Crystal  Space group  Functional  Result
Nd4MnOSe6  P63mc  r2SCAN  maximum phonon frequency 405 cm-1; frequency of the highest longitudinal optical (LO) mode at the Γ point 405 cm-1; average phonon frequency ⟨ω⟩ 143 cm-1; Debye temperature from the mean phonon frequency 275 K; largest phonon DOS gap 167 cm-1; ZPVE 26.6 meV per atom
Dy3GaS6  Cmc21  r2SCAN  maximum phonon frequency 382 cm-1; frequency of the highest longitudinal optical (LO) mode at the Γ point 382 cm-1; average phonon frequency ⟨ω⟩ 197 cm-1; Debye temperature from the mean phonon frequency 378 K; largest phonon DOS gap 8 cm-1; ZPVE 36.6 meV per atom
Ti4NbC4  I4/m, no. 87  r2SCAN  maximum phonon frequency 699 cm-1; average phonon frequency ⟨ω⟩ 412 cm-1; Debye temperature from the mean phonon frequency 790 K; largest phonon DOS gap 137 cm-1; ZPVE 76.6 meV per atom; isochoric specific heat capacity (298 K) 0.483 J/(g K)
Cu2Ge2AsP3  C2, no. 5  r2SCAN  maximum phonon frequency 359 cm-1; average phonon frequency ⟨ω⟩ 215 cm-1; Debye temperature from the mean phonon frequency 413 K; largest phonon DOS gap 65 cm-1; ZPVE 40.1 meV per atom; isochoric specific heat capacity (298 K) 0.408 J/(g K)